{"compound": "ThSiTe", "space_group": "I4/mmm", "method": "r2SCAN", "total magnetic moment per formula unit [μB]": 0.00}
{"compound": "Cu8Ni3Co", "space_group": "P-3m1", "method": "r2SCAN", "remark": "another spin order may be lower", "magnetic moment per formula unit [μB]": 3.22}
{"compound": "Ni2Mg3Sc2", "space_group": "Cmmm", "method": "r2SCAN", "magnetic moment [μB/formula unit]": 0.00}
{"compound": "Ta3Pb2TlO10", "space_group": "P4/mmm", "method": "r2SCAN", "magnetic moment per formula unit [μB]": 0.00}
{"compound": "InYN2", "space_group": "Pna21", "method": "r2SCAN", "magnetic moment per formula unit [μB]": 0.00}
{"compound": "CeCa2KBr8", "space_group": "P2/m", "method": "r2SCAN+U", "total spin moment [μB/formula unit]": 1.00}
{"compound": "KB2AsO6", "space_group": "Cc", "method": "r2SCAN", "magnetic moment [μB per formula unit]": 0.00}
{"compound": "TlC4F", "space_group": "P1", "method": "r2SCAN", "magnetic moment per formula unit [μB]": 0.00}
{"compound": "Eu2Au5C4", "space_group": "Fmmm", "method": "PBE+U", "remark": "another spin order may be lower", "net magnetic moment [μB per formula unit]": 14.1}
{"compound": "MoReTe4", "space_group": "P-6m2", "method": "PBEsol", "total spin moment [μB/formula unit]": 0.46}
{"compound": "Al3VMn2", "space_group": "P4/mmm", "method": "LDA", "remark": "another spin order may be lower", "magnetic moment [μB/formula unit]": 4.70}
{"compound": "MoZrTe2S2", "space_group": "P-3m1", "method": "rev-vdW-DF2", "net magnetic moment [μB/formula unit]": 0.00}
{"compound": "Pt5Pd5Mn2", "space_group": "C2/m", "method": "r2SCAN", "net magnetisation [μB per formula unit]": 0.00}
{"compound": "Ga7Au4Sc3", "space_group": "C2/m", "method": "r2SCAN", "total magnetic moment per formula unit [μB]": 0.00}
{"compound": "AlRhCoTi", "space_group": "I-4m2", "method": "r2SCAN", "remark": "another spin order may be lower", "total spin moment per formula unit [μB]": 1.0}
{"compound": "NiCoPdFeMn2", "space_group": "I4mm", "method": "r2SCAN+rVV10", "remark": "another spin order may be lower", "net moment [μB/formula unit]": 13.75}
{"compound": "NH4AgMg2F6", "space_group": "I-42m", "method": "HSE06", "total magnetic moment [μB per formula unit]": 0.00}
{"compound": "rock-salt ZrN", "space_group": "Fm-3m", "method": "r2SCAN+rVV10", "total spin moment [μB per formula unit]": 0.00}
{"compound": "RbBr3", "space_group": "C2/m", "method": "r2SCAN", "total magnetic moment [μB per formula unit]": 0.00}
{"compound": "Heusler FeCo2Ge", "method": "PBEsol", "magnetic moment [μB per formula unit]": 5.41}
{"compound": "Zn2CdSe3", "space_group": "Cc", "method": "HSE06+D3", "total magnetization per formula unit [Bohr magnetons]": 0.00}
{"compound": "NiErSb2", "space_group": "P4/nmm", "method": "r2SCAN", "remark": "4f moments left out", "magnetic moment per formula unit [μB]": 0.00}
{"compound": "Y3CCl3", "space_group": "I4132", "method": "r2SCAN", "total spin moment [μB per formula unit]": 0.00}
{"compound": "ThMo6Se8", "space_group": "R-3", "method": "r2SCAN", "net magnetisation [μB per formula unit]": 0.00}